DFT results

DFT-r2SCAN run on TaFe5Al4 (space group No. 123) finished: cell volume (10 atoms) = 127.7 Å³
vdW-DF-cx run on sulvanite Cu3NbS4 (space group No. 215) finished: cell volume (8 atoms) = 160.3 Å³
r2SCAN+rVV10 run on Rb6(O2)Br4 (space group No. 167) finished: unit-cell volume (hexagonal axes, 72 atoms) = 2478 Å³, volume per atom = 34.41 Å³
r2SCAN+rVV10 run on Cs2Cu(SH)S (space group C2/m) finished: cell volume V (24 atoms) = 747.1 Å³